Calculated properties

- Ga5Co4V (P4/mmm): DFT-r2SCAN ρ × λ (worst axis) 42.3 ×10⁻¹⁶ Ω m²
- PdRh6Mo (P4/mmm): DFT-r2SCAN ρ × λ (worst axis) 8.77 ×10⁻¹⁶ Ω m²
- Ca4Al5Ge6 (Cmc21): DFT-r2SCAN ρ × λ (worst axis) 103 ×10⁻¹⁶ Ω m²
- HfCuCa2Se5 (Cmc2_1): DFT-r2SCAN ρ × λ (worst axis) 468 ×10⁻¹⁶ Ω m²
- Ti3Hf2N4 (P-3m1): DFT-r2SCAN ρ × λ (worst axis) 15.4 ×10⁻¹⁶ Ω m²
- Pt4Rh3Co2 (C2/m): DFT-r2SCAN ρ × λ (worst axis) 11.7 ×10⁻¹⁶ Ω m², spin polarization of the current -6 %
- Sr2NiRh4As3 (P-4m2): DFT-r2SCAN ρ × λ (worst axis) 30.4 ×10⁻¹⁶ Ω m², spin polarization of the current 29 %
- BiCu (Pmma): r2SCAN+rVV10 ρ × λ (worst axis) 75.0 ×10⁻¹⁶ Ω m²
- SnTi2HfC (P4/mmm): DFT-r2SCAN ρ × λ (worst axis) 59.2 ×10⁻¹⁶ Ω m²
- NaAg2Cl4 (Imma): r2SCAN+rVV10 ρ × λ (worst axis) 64.6 ×10⁻¹⁶ Ω m²
- Hf2Pt9Ge (P4/mmm): DFT-r2SCAN ρ × λ (worst axis) 63.0 ×10⁻¹⁶ Ω m²
- Pd2SrBaAs2 (P-3m1): r2SCAN+rVV10 ρ × λ (worst axis) 84.8 ×10⁻¹⁶ Ω m²
- Ir2Rh3Y2B4 (Fmmm): DFT-r2SCAN ρ × λ (worst axis) 36.5 ×10⁻¹⁶ Ω m²
- MnTi3 (Immm): DFT-r2SCAN ρ × λ (worst axis) 17.2 ×10⁻¹⁶ Ω m²
- Sc2CSb (P6_3/mmc): DFT-r2SCAN ρ × λ (worst axis) 142 ×10⁻¹⁶ Ω m²